- amorphous Mg0.8Si0.2O1.03N0.11 on 4H-SiC: r²SCAN (remark: a learned potential made the glass) density of the dielectric 2.801 g/cm³, optical dielectric constant of the insulator 2.802
- triclinic Au1 Ge1 V2 (P1, #1): r²SCAN average volume per atom 15 Å3/atom
- Mg2HgSe3 (Cc), Hg vacancy, in the growth that favours it most: r2SCAN+rVV10 with HSE06 band edges defect formation energy at the valence band maximum (q = +3) 1.29 eV, defect formation energy at the valence band maximum (q = +2) 1.08 eV, defect formation energy at the valence band maximum (q = +1) 2.42 eV, defect formation energy at the valence band maximum (q = 0) 2.56 eV, defect formation energy at the valence band maximum (q = -1) 2.94 eV, defect formation energy at the valence band maximum (q = -2) 4.30 eV
- cubic Co1 Rh1 Sc2 (Fm-3m, #225): r²SCAN interband contribution to ε2 at 0.5 eV 48, interband contribution to ε2 at 0.75 eV 39, interband contribution to ε2 at 1 eV 22, interband contribution to ε2 at 1.25 eV 19, interband contribution to ε2 at 1.5 eV 22, interband contribution to ε2 at 2 eV 19
- Ag2CoI4 (I-42m): r2SCAN+U+rVV10 nearest-neighbour bond length d(Co–I) 2.62 Å, nearest-neighbour bond length d(Ag–I) 2.81 Å
- Ag2ScInO4 (P-3m1), Zr on Sc's site, in equilibrium with the phases into which the crystal would decompose: r2SCAN with HSE06 band edges (remark: further charges may be stable) formation energy ΔEf with the Fermi level at the center of the bandgap 0.41 eV
- triclinic Ge3 O24 Se8 Sn1(01-1) slab (P-1, #2): r2SCAN+rVV10 surface energy σ 0.7 J m-2
- monoclinic Ni1 V4 (C2/m, #12), biaxial ε∥ = +3%, (001) plane: MEAM (force field) energy difference ΔE with respect to the unstrained lattice 21.34 meV per atom, mean biaxial stress (tension positive) 8.524 GPa